HSE06 run on monoclinic ZrO2, defect pair of a F substitutional on O and a missing Zr atom (F_O–v_Zr) (remark: the host may rearrange around F_O–v_Zr(0); F_O–v_Zr can rearrange into a lower defect) finished: metastable transition level above valence band (0/-1) = 1.84 eV, metastable transition level below conduction band (0/-1) = 3.37 eV
vdW-DF-cx run on Ta3Si (#139) (remark: doubtful) finished: mean Fermi velocity = 3.069 10⁵ m/s